| Formula | Space group | Functional | Remark | Result |
|---|---|---|---|---|
| tetragonal Zn3S2Se | I-4m2 | Stillinger-Weber (force field) | - | conventional cell volume (Z = 2) 250.8 Å³ |
| Ga2PAs | Pm | r2SCAN meta-GGA | - | conventional cell volume 257.5 Å³; number of atoms in the cell 12 |
| cubic IrCd2 | Fm-3m | WC | - | conventional cell volume 249.3 Å³; number of formula units Z 4 |
| hexagonal Ti2AuAgAl2 | P-6m2 | GGA-PBEsol | - | conventional cell volume (6 atoms) 96.25 Å³ |
| hexagonal Ti4InC2P | P-6m2 | r2SCAN meta-GGA | - | conventional cell volume (8 atoms) 110.7 Å³ |
| monoclinic Sr2Se3 | C2/c | r2SCAN+rVV10 | - | conventional cell volume 563.4 Å³; number of atoms in the cell 20 |
| HfNi2Ga5 | I4/mmm | r2SCAN meta-GGA | - | conventional cell volume 229.1 Å³; number of formula units Z 2 |
| tetragonal CdZn2O3 | I-4m2 | GGA-PBEsol | - | conventional cell volume (12 atoms) 158.1 Å³ |
| orthorhombic Na2InGaTe4 | Pmm2 | SG4 | - | conventional cell volume 285.1 Å³; number of formula units Z 1; volume per atom 35.63 Å³ |
| VCr2 | Fd-3m | HSE03 | - | conventional cell volume 290.0 Å³; number of formula units Z 8 |
| trigonal MgCdS2 | P3m1 | SCAN+rVV10 | - | conventional cell volume 94.72 Å³; number of formula units Z 1 |
| cubic LiAgS | F-43m | GGA-PBEsol | - | conventional cell volume (Z = 4) 205.3 Å³ |
| Sc3ZrCo3Pd4Sn4 | R3m | r2SCAN meta-GGA | - | conventional cell volume (hexagonal axes) 782.1 Å³; number of atoms in the cell 45; volume per atom 17.38 Å³ |
| Ba4Ce2In2O11 | Pm | r2SCAN meta-GGA | - | conventional cell volume (Z = 1) 324.5 Å³; volume per atom 17.08 Å³ |
| Cs5Sr2As3 | I4/mmm | PET-MAD-S 1.6 (machine-learned potential) | - | conventional cell volume (Z = 2) 842.7 Å³ |
| Mn5Ga4Al | P4/mmm | r2SCAN meta-GGA | - | conventional cell volume 140.7 Å³; number of formula units Z 1; volume per atom 14.07 Å³ |
| Sc2ZrAgCu2Al3 | Amm2 | r2SCAN+SOC | - | conventional cell volume 311.7 Å³; number of formula units Z 2; volume per atom 17.32 Å³ |
| tetragonal In4SiS4 | P-421c | GGA-PBE | - | conventional cell volume (18 atoms) 536.6 Å³ |
| rhombohedral Mg2HgZn2S5 | R3m | PET-OMat-S (machine-learned potential) | - | conventional cell volume (hexagonal axes) 679.5 Å³; number of atoms in the cell 30; volume per atom 22.65 Å³ |
| tetragonal Zr2FeIn | P4/mmm | mBEEF | doubtful: it relaxed to a cell whose proportions differ from the given one's by over 8% | conventional cell volume 77.15 Å³; number of formula units Z 1 |
| monoclinic Sr2FeScO5 | P21/c | r2SCAN+U | - | conventional cell volume (36 atoms) 510.1 Å³ |
| PBiO5 | C2/c | r2SCAN meta-GGA | - | conventional cell volume (Z = 4) 383.9 Å³; volume per atom 13.71 Å³ |
| orthorhombic NaBiTi2O6 | Pmm2 | r2SCAN meta-GGA | - | conventional cell volume (Z = 1) 124.4 Å³; volume per atom 12.44 Å³ |
| rhombohedral Li8PbSn2 | R-3m | r2SCAN meta-GGA | - | conventional cell volume (hexagonal axes) 601.3 Å³; number of atoms in the cell 33 |
| orthorhombic RbMgAuTe2 | Cmme | vdW-DF3-opt2 | - | conventional cell volume (Z = 4) 667.4 Å³ |
| Hg4STe3 | R3m | GGA-PBEsol | - | conventional cell volume (hexagonal axes) 771.0 Å³; number of formula units Z 3 |
| rhombohedral ordered SnS0.5Se0.5 | R-3m | DFT-LDA | - | conventional cell volume (hexagonal axes) 290.8 Å³; number of atoms in the cell 12; volume per atom 24.23 Å³ |
| monoclinic CoMnVO4 | Cm | r2SCAN+U | - | conventional cell volume (Z = 4) 302.4 Å³ |
| cinnabar (HgS) | - | rev-vdW-DF2 | - | conventional cell volume (6 atoms) 146.0 Å³ |
| Sr2BiTaO6 | Amm2 | GGA-PBEsol | - | conventional cell volume 459.3 Å³; number of atoms in the cell 20 |
| trigonal Ge2Sb2S5 | P-3m1 | r2SCAN+rVV10 | - | conventional cell volume 205.4 Å³; number of formula units Z 1 |
| rhombohedral Fe4Pt | R-3m | MACE-MPA-0 (machine-learned potential) | - | conventional cell volume (hexagonal axes) 193.3 Å³; number of atoms in the cell 15 |